When a (011)-oriented Ba3MgGeN4 surface (space group Pnna) (half a plane of MgN2 termination above Ba) is calculated with r²SCAN, the unoccupied surface-state depth (Ec − Ess) is 0.77 eV and the mean in-plane tensile surface stress is 0.8 N/m.

When the (010) surface of BeSiAsP (space group Cc) (ending in BeP over SiAs) is calculated with r²SCAN, the unoccupied surface-state depth (Ec − Ess) is 0.67 eV and the mean in-plane tensile surface stress is 0.7 N/m.

When a (010)-oriented ZnSiAsP surface (space group Cc) (SiP termination above ZnAs) is calculated with r²SCAN, the unoccupied surface-state depth (Ec − Ess) is 0.58 eV and the mean in-plane tensile surface stress is 0.8 N/m.

When a (102)-oriented Gd2S3-type Y2O3 surface (space group Pnma) (Y termination above O, O, Y and 2 O) is calculated with r²SCAN, the unoccupied surface-state depth (Ec − Ess) is 0.16 eV and the mean in-plane tensile surface stress is -0.6 N/m.